| Compound | Case | Theory | Core-level-to-VBM binding energy difference [eV] | XPS binding energy shift [eV] | Initial-state BE shift [eV] | Screening contribution to ΔE$_B$ [eV] |
|---|---|---|---|---|---|---|
| geikielite (TiMgO$_3$) | Mg 2p core level, reference: magnesium, in space group 194 | r2SCAN | 47.38 | -2.12 | -4.15 | 2.03 |